Calculated properties

ThCo2As2 in #129 by r2SCAN meta-GGA => energy above hull 9 meV/atom, cohesive energy 5.00 eV/atom, states at Fermi level 0.32 per eV per atom, unenhanced Sommerfeld coefficient 3.75 mJ/(mol K²), density 10.23 g/cm³, formation energy with spin-orbit coupling -0.769 eV/atom
BaRh2Sn in #166, -1.5% uniaxial deformation along [0001] by PBEsol+DMFT => electronic heat capacity coefficient γ 7.988 mJ/(mol K²)
CrAsP in #12 by r2SCAN meta-GGA => energy above hull 180 meV/atom, cohesive energy 3.45 eV/atom, states at Fermi level 0.33 per eV per atom, unenhanced Sommerfeld coefficient 2.37 mJ/(mol K²), density 6.01 g/cm³
B2AsSb in #160 by PET-OMAD-S (machine-learned potential) => lowest optical phonon at the zone centre (negative if imaginary) 103.2 cm⁻¹, mean linear thermal expansion coefficient at 300 K 4.489 10⁻⁶/K, thermal expansion coefficient across the c axis at 300 K 6.198 10⁻⁶/K, thermal expansion coefficient along the c axis at 300 K 1.072 10⁻⁶/K, mean Grüneisen parameter at 300 K 0.788, heat capacity at constant pressure at 300 K 73.36 J/(mol K)